Simulation summary

Crystal, Space group, Functional, Result
hafnium telluride (Hf2Te), C2/m, r²SCAN, volume of the unit cell (Z = 8) 577.2 Å³
barium strontium niobium oxide (BaSrNb2O6), Fm-3m, LDA, unit cell volume 517.5 Å³; number of atoms in the cell 40; volume per atom 12.94 Å³
CSi3, Pm, PET-OMAD-S (machine-learned potential), volume of the conventional unit cell (12 atoms) 177.2 Å³
antiperovskite Ca3SnO, -, r2SCAN+rVV10, unit cell volume 110.5 Å³; number of atoms in the cell 5; volume per atom 22.10 Å³
InSiP, R3m, r²SCAN, "volume of the unit cell (hexagonal axes, 18 atoms) 427.3 Å³; volume per atom 23.74 Å³"
Cs3KAg2SbAs, Pm, r²SCAN, unit-cell volume 303.9 Å³; number of formula units Z 1
Bi2CoFeO6, P4mm, r²SCAN, cell volume 131.2 Å³; number of formula units Z 1; volume per atom 13.12 Å³
LaB4C4, P-6m2, PBEsol, volume of the unit cell 115.2 Å³; number of formula units Z 1
aluminum molybdenum vanadium nitride (Al2MoVN4), P3m1, TM, unit cell volume (8 atoms) 72.16 Å³
intermetallic BaIrGa3, Imma, r2SCAN+rVV10, unit cell volume 438.2 Å³; number of atoms in the cell 20
intermetallic LaCo, P6_3/mmc, r²SCAN, unit cell volume (4 atoms) 93.60 Å³
CaAu4P2, R-3m, SOGGA, cell volume (hexagonal axes) 377.8 Å³; number of atoms in the cell 21; volume per atom 17.99 Å³